Simulation summary

r²SCAN run on ScMgNiRh (F-43m) finished: average Bader volume per Sc atom = 10.2 Å^3, average Bader volume per Mg atom = 5.4 Å^3, average Bader volume per Ni atom = 19.4 Å^3, average Bader volume per Rh atom = 25.7 Å^3
r2SCAN+rVV10 run on HgH₂SCl₂ (Cmc2₁) finished: average Bader volume per Hg atom = 21.7 Å^3, average Bader volume per H atom = 4.7 Å^3, average Bader volume per S atom = 23.9 Å^3, average Bader volume per Cl atom = 28.9 Å^3
r²SCAN run on Y₂MnScS₆ (P2₁/c) finished: average Bader volume per Y atom = 14.4 Å^3, average Bader volume per Mn atom = 10.0 Å^3, average Bader volume per Sc atom = 9.9 Å^3, average Bader volume per S atom = 25.8 Å^3
r2SCAN+rVV10 run on HgH2F3 (P21/m) finished: average Bader volume per Hg atom = 21.0 Å^3, average Bader volume per H atom = 0.9 Å^3, average Bader volume per F atom = 15.8 Å^3